First-principles data

* orthorhombic intermetallic Sc3Ir4Al (011) surface (space group Pmmm, no. 47), terminated by a half layer of ScIr over ScIr and ScIr: DFT (r2SCAN) workfunction 3.33 eV
* rhombohedral intermetallic SrRh2Ir (space group R-3m, no. 166), Mössbauer hyperfine parameters of 193Ir: DFT (r2SCAN) average isomer shift relative to Ir metal 1.15 mm/s
* tetragonal Sr4SbAsO (space group I4mm, no. 107), As vacancy: r²SCAN+rVV10 with HSE06 band edges triple donor level (3+/2+) above E_v 0.05 eV, triple donor level (3+/2+) below E_c 1.69 eV, double donor level (2+/+) above E_v 0.86 eV, double donor level (2+/+) below E_c 0.88 eV, donor level (+/0) above E_v 1.73 eV, donor level (+/0) below E_c 0.01 eV
* monoclinic calcium iron oxide Ca2Fe7O11 (space group C2/m, no. 12): r²SCAN+U cell volume per atom 10.7 Å³ per atom
* hexagonal potassium copper telluride KCuTe (space group P6_3/mmc, no. 194): r²SCAN+rVV10 effective mass of electrons 0.16 m₀
* monoclinic Hf4Se7S (space group Cm, no. 8): BEEF-vdW heat of formation -1.36 eV/atom
* monoclinic PbZnB2O5 (space group C2, no. 5): r²SCAN+rVV10 (remark: with spin-orbit coupling) E_hull (compound itself excluded from the hull) 53 meV atom⁻¹
* orthorhombic copper manganese sulfide Cu2MnS3 (031) surface (space group Fdd2, no. 43): DFT (r2SCAN) surface energy per unit area 0.53 J m⁻²
* cubic intermetallic ScHfCu4 (space group F-43m, no. 216): DFT (r2SCAN) wavelength of the reflectance dip 400 nm, R_min at the reflectivity dip 44 %
* Ba2ScInS5 (space group Cmc21), holes: HSE06 + spin-orbit coupling peak thermoelectric power factor per relaxation time at 300 K 6.4 ×10¹⁰ W/(m K² s), peak thermoelectric power factor per relaxation time at 600 K 16 ×10¹⁰ W/(m K² s), peak thermoelectric power factor per relaxation time at 900 K 25 ×10¹⁰ W/(m K² s)
* orthorhombic barium scandium telluride BaSc2Te4 (space group Pnma, no. 62), Ba vacancy: r²SCAN+rVV10 with HSE06 band edges acceptor level (0/−) above E_v 0.02 eV, acceptor level (0/−) below E_c 1.02 eV, double acceptor level (−/2−) above E_v 0.08 eV, double acceptor level (−/2−) below E_c 0.96 eV
* hexagonal lanthanum palladium aluminum germanide La3PdAl3Ge2 (space group P-62m, no. 189): DFT (r2SCAN) principal EFG component V_zz at the La site 4.01 ×10²¹ V/m², EFG asymmetry parameter η at the La site 0.45, La quadrupolar coupling magnitude 20.0 MHz, frequency of the uppermost La NQR line 4.19 MHz, principal EFG component V_zz at the Pd site -0.43 ×10²¹ V/m², EFG asymmetry parameter η at the Pd site 0.00